{"compound": "NbRhGe", "space_group": "Pnma", "system": "compare: elements", "method": "DFT (LDA)", "calculated band gap in LDA [eV]": 0.00}